compound, symmetry, case, theory, remark, result
"Ni–W–B glass (50 at.% Ni, 38 at.% W and 12 at.% B)", -, -, r²SCAN, a learned potential made the glass, vibrational entropy at 300 K 3.64 k_B per atom; zero-point energy 40.2 meV/atom
I5V, "P-1, #2", external pressure of 6 GPa, PBEsol+DMFT, -, electronic heat capacity coefficient γ 22.068 mJ/(mol K²)
Ge4Sc2Zr3, "P2_1/c, #14", -, r²SCAN, -, energy above hull 24 meV/atom; cohesive energy 5.42 eV/atom; states at Fermi level 0.59 per eV per atom; unenhanced Sommerfeld coefficient 12.51 mJ/(mol K²); density 6.13 g/cm³
CuLiO2, "I4_1/amd, #141", -, "r2SCAN+U, quasi-harmonic to first order, at constant pressure, with the electrons' part, if any", -, heat capacity at constant pressure at 300 K by r2SCAN+U 79.2 J/(mol K)
HoMn6Sn6, "P6/mmm, #191", -, r²SCAN, -, isochoric heat capacity (50 K) 121 J/(mol K); isochoric heat capacity (100 K) 234 J/(mol K); isochoric heat capacity (200 K) 296 J/(mol K); isochoric heat capacity (298 K) 311 J/(mol K); isochoric heat capacity (600 K) 321 J/(mol K); isochoric heat capacity (1000 K) 324 J/(mol K)
Ge2Rh2Tb(100) slab, "I4/mmm, #139", film thickness 6.1 Å, PBEsol+DMFT, -, electronic heat capacity coefficient γ 8.025 mJ/(mol K²)
Co6GaTi5, "Immm, #71", -, r²SCAN, -, energy above hull 13 meV/atom; cohesive energy 4.98 eV/atom; states at Fermi level 0.41 per eV per atom; unenhanced Sommerfeld coefficient 11.6 mJ/(mol K²); density 7.04 g/cm³
CaGe4O9, "C2, #5", -, r²SCAN, -, isochoric heat capacity (50 K) 34 J/(mol K); isochoric heat capacity (100 K) 99 J/(mol K); isochoric heat capacity (200 K) 193 J/(mol K); isochoric heat capacity (298 K) 248 J/(mol K); isochoric heat capacity (600 K) 315 J/(mol K); isochoric heat capacity (1000 K) 336 J/(mol K)